| compound | space group | case | theory | result |
|---|---|---|---|---|
| Fe₃B₄ (001) | Immm | outermost layer Fe, subsurface B | r2SCAN meta-GGA | local magnetic moment of the topmost Fe atoms 1.93 μ_B |
| antiperovskite Co₃InN (110) | - | outermost layer a half-occupied layer of Co, subsurface CoInN | r2SCAN meta-GGA | local magnetic moment of the topmost Co atoms 1.66 μ_B |
| GdBe₁₃ (110) | Fm3̄c | outermost layer Be, subsurface 2 Be | r2SCAN meta-GGA | local magnetic moment of the topmost Gd atoms 7.08 μ_B |
| Mg5CoO6 | C2/m | (111) surface, ending in Mg2O2 over MgCoO2 | r2SCAN+U | local magnetic moment of the topmost Co atoms 2.50 μ_B |
| BaMn₃O₆ (010) | C2/m | outermost layer BaMn₃O₆, subsurface BaMn₃O₆ | r2SCAN meta-GGA | local magnetic moment of the topmost Mn atoms 3.12 μ_B |
| Fe5CoGe6 | P2/m | (100) surface, ending in half a plane of Fe over FeGe3 | r2SCAN meta-GGA | local magnetic moment of the topmost Fe atoms 2.77 μ_B |
| BaCaVO(PO4)2 | P21/c | (10-2) surface, ending in Ba over O | r2SCAN+U | local magnetic moment of the topmost V atoms 0.71 μ_B |
| InMoO₄ (001) | P2₁/c | outermost layer O, subsurface O and Mo | r2SCAN+U | local magnetic moment of the topmost Mo atoms 0.00 μ_B |
| SrMgCo₂F₈ (011) | P2/m | outermost layer a half-occupied layer of MgF₂, subsurface F | r2SCAN+U | local magnetic moment of the topmost Co atoms 2.55 μ_B |
| EuBN₂ (101̄1) | R3̄c | outermost layer a half-occupied layer of N, subsurface BN, Eu, EuBN₂, Eu, BN, 2 N and BN | r2SCAN meta-GGA | local magnetic moment of the topmost Eu atoms 6.22 μ_B |
| YCrS₃ (121) | Pnma | outermost layer 3 S, subsurface S | r2SCAN meta-GGA | local magnetic moment of the topmost Cr atoms 2.67 μ_B |
| mcbirneyite (copper(II) orthovanadate) | - | (010) surface, outermost layer a half-occupied layer of Cu, subsurface O | r2SCAN meta-GGA | local magnetic moment of the topmost Cu atoms 0.55 μ_B |
| VMo₂S₄ (201̄) | C2/m | outermost layer S, subsurface S and Mo | r2SCAN meta-GGA | local magnetic moment of the topmost Mo atoms 0.39 μ_B; local magnetic moment of the topmost V atoms 2.12 μ_B |
| cementite-type tricobalt carbide (031) | - | outermost layer C, subsurface 2 Co | r2SCAN meta-GGA | local magnetic moment of the topmost Co atoms 1.48 μ_B |
| AgIrSbO₆ (101̄0) | P3̄1c | outermost layer a half-occupied layer of Ag₂O₄, subsurface IrSb | r2SCAN meta-GGA | local magnetic moment of the topmost Ir atoms 0.24 μ_B |
| C14 Laves phase TiFe₂ (101̄0) | - | outermost layer Ti₂Fe, subsurface 2 Fe | r2SCAN meta-GGA | local magnetic moment of the topmost Fe atoms 3.04 μ_B; local magnetic moment of the topmost Ti atoms 1.35 μ_B |